DFT results

| Formula | Space group | Theory | Result |
|---|---|---|---|
| CaF2-type nickel disilicide | - | DFT (PBEsol) | conventional cell volume 156.7 Å³; number of atoms in the cell 12; volume per atom 13.06 Å³ |
| AlGaInSb$_{3}$ | I4mm | DFT (r2SCAN) | volume of the unit cell (12 atoms) 326.3 Å³ |
| ThRu2Si2 | I4/mmm | AM05 | unit cell volume (Z = 2) 168.4 Å³ |
| Zn$_{2}$Sc | Fd$\bar{3}$m | BEEF-vdW | unit cell volume (Z = 8) 415.3 Å³; volume per atom 17.30 Å³ |